Computed values

With HSE06 + SOC, we obtain for electrons in NaCu3Te2 in R-3m a Seebeck coefficient at 900 K (doping 1e+18 per cm³) of -461 μV/K, a Seebeck coefficient at 900 K (doping 1e+19 per cm³) of -299 μV/K and a Seebeck coefficient at 900 K (doping 1e+20 per cm³) of -198 μV/K. Calculations on holes in La3YO6 in Ia-3 with r2SCAN + SOC yield a Seebeck coefficient at 900 K (doping 1e+18 per cm³) of 762 μV/K, a Seebeck coefficient at 900 K (doping 1e+19 per cm³) of 564 μV/K, a Seebeck coefficient at 900 K (doping 1e+20 per cm³) of 367 μV/K and a Seebeck coefficient at 900 K (doping 1e+21 per cm³) of 184 μV/K. With r2SCAN + SOC, we obtain for mobile electrons in half-Heusler ZrNiGe in F-43m, no. 216 (remark: The undoped crystal's own electrons and holes change the coefficient by 10 μV/K or more up to 10¹⁸ per cm³ at 600 K and up to 10¹⁹ at 900 K, and the second set's often at heavier doping and lower temperature too. Those values hang on the gap, and on giving electrons and holes the same relaxation time. HSE06 gives these bands a gap of 0.82 eV) a Seebeck coefficient at 900 K (doping 1e+18 per cm³) of -206 μV/K, a Seebeck coefficient at 900 K (doping 1e+19 per cm³) of -463 μV/K, a Seebeck coefficient at 900 K (doping 1e+20 per cm³) of -327 μV/K and a Seebeck coefficient at 900 K (doping 1e+21 per cm³) of -145 μV/K. With r2SCAN + SOC, we obtain for mobile electrons in Ag1 As1 Na2 in Cmcm, no. 63 (remark: The undoped crystal's own electrons and holes change the coefficient by 10 μV/K or more up to 10¹⁸ per cm³ at 900 K, and the second set's often at heavier doping and lower temperature too. Those values hang on the gap, and on giving electrons and holes the same relaxation time. r2SCAN usually makes a gap too narrow. HSE06 gives these bands a gap of 1.22 eV) a Seebeck coefficient at 900 K (doping 1e+18 per cm³) of -576 μV/K, a Seebeck coefficient at 900 K (doping 1e+19 per cm³) of -416 μV/K, a Seebeck coefficient at 900 K (doping 1e+20 per cm³) of -230 μV/K and a Seebeck coefficient at 900 K (doping 1e+21 per cm³) of -92 μV/K. With HSE06 + SOC, we obtain for mobile electrons in akimotoite (magnesium metasilicate) in R-3, no. 148 a Seebeck coefficient at 900 K (doping 1e+18 per cm³) of -518 μV/K, a Seebeck coefficient at 900 K (doping 1e+19 per cm³) of -322 μV/K and a Seebeck coefficient at 900 K (doping 1e+20 per cm³) of -143 μV/K. With HSE06 + SOC, we obtain for free holes in Ba1 Cu1 F1 Se1 in P4/nmm, no. 129 a Seebeck coefficient at 900 K (doping 1e+18 per cm³) of 689 μV/K, a Seebeck coefficient at 900 K (doping 1e+19 per cm³) of 492 μV/K, a Seebeck coefficient at 900 K (doping 1e+20 per cm³) of 297 μV/K and a Seebeck coefficient at 900 K (doping 1e+21 per cm³) of 125 μV/K. With HSE06 + SOC, we obtain for electrons in Zn4P6N12Se in I-43m a Seebeck coefficient at 900 K (doping 1e+18 per cm³) of -655 μV/K, a Seebeck coefficient at 900 K (doping 1e+19 per cm³) of -458 μV/K, a Seebeck coefficient at 900 K (doping 1e+20 per cm³) of -269 μV/K and a Seebeck coefficient at 900 K (doping 1e+21 per cm³) of -132 μV/K. Calculations on holes in Bi6TeO12 in R-3 with HSE06 + SOC yield a Seebeck coefficient at 900 K (doping 1e+18 per cm³) of 777 μV/K, a Seebeck coefficient at 900 K (doping 1e+19 per cm³) of 578 μV/K, a Seebeck coefficient at 900 K (doping 1e+20 per cm³) of 380 μV/K and a Seebeck coefficient at 900 K (doping 1e+21 per cm³) of 187 μV/K. With r2SCAN + SOC, we obtain for free holes in Ba1 Ca1 Cr2 O8 in P-3m1, no. 164 a Seebeck coefficient at 900 K (doping 1e+18 per cm³) of 782 μV/K, a Seebeck coefficient at 900 K (doping 1e+19 per cm³) of 583 μV/K, a Seebeck coefficient at 900 K (doping 1e+20 per cm³) of 385 μV/K and a Seebeck coefficient at 900 K (doping 1e+21 per cm³) of 190 μV/K. With r2SCAN + SOC, we obtain for holes in MgIn2SnAs4 in I-42m (remark: The undoped crystal's own electrons and holes change the coefficient by 10 μV/K or more up to 10¹⁸ per cm³ at 600 K and up to 10¹⁹ at 900 K, and the second set's often at heavier doping and lower temperature too. Those values hang on the gap, and on giving electrons and holes the same relaxation time. r2SCAN usually makes a gap too narrow. HSE06 gives these bands a gap of 0.85 eV) a Seebeck coefficient at 900 K (doping 1e+18 per cm³) of 95 μV/K, a Seebeck coefficient at 900 K (doping 1e+19 per cm³) of 445 μV/K, a Seebeck coefficient at 900 K (doping 1e+20 per cm³) of 271 μV/K and a Seebeck coefficient at 900 K (doping 1e+21 per cm³) of 120 μV/K. Calculations on free holes in Ba3 O9 Sn2 Zr1 in P-3m1, no. 164 with HSE06 + SOC yield a Seebeck coefficient at 900 K (doping 1e+18 per cm³) of 833 μV/K, a Seebeck coefficient at 900 K (doping 1e+19 per cm³) of 634 μV/K, a Seebeck coefficient at 900 K (doping 1e+20 per cm³) of 436 μV/K and a Seebeck coefficient at 900 K (doping 1e+21 per cm³) of 238 μV/K. Calculations on holes in Li2NiO2 in Immm with r2SCAN+U + SOC yield a Seebeck coefficient at 900 K (doping 1e+18 per cm³) of 881 μV/K, a Seebeck coefficient at 900 K (doping 1e+19 per cm³) of 683 μV/K, a Seebeck coefficient at 900 K (doping 1e+20 per cm³) of 485 μV/K and a Seebeck coefficient at 900 K (doping 1e+21 per cm³) of 289 μV/K.